Simulation summary

## Sr2NiTeO6 (I4/m, #87)
HSE06 results
maximum absolute local magnetic moment on Ni (atomic-sphere integration): 1.73 μ_B